compound; space group; functional; calculated G0W0 band gap without excitonic effects [eV]
SrMo5O8; P2_1/c; G0W0 from r²SCAN, before the exciton; 0.60